First-principles data

Within SOGGA, Mg3Nd (space group Fm-3m) is found to have a volume of the unit cell of 399.0 Å³, a number of atoms in the cell of 16 and a volume per atom of 24.94 Å³. Zr<sub>2</sub>GaO (space group Cm) was studied in MACE-MPA-0 (machine-learned potential) (remark: doubtful: it relaxed to a cell whose proportions differ from the given one's by over 8%), where its unit cell volume equals 131.3 Å³, its number of atoms in the cell equals 8 and its volume per atom equals 16.41 Å³. Within r2SCAN+U, MnCrO<sub>2</sub>(OH)<sub>2</sub> (space group Pc) is found to have a cell volume (16 atoms) of 129.0 Å³. Ba<sub>10</sub>Gd<sub>4</sub>YCu<sub>15</sub>O<sub>35</sub> (space group Pmmm) was studied in DFT (r2SCAN), where its unit-cell volume (65 atoms) equals 866.5 Å³.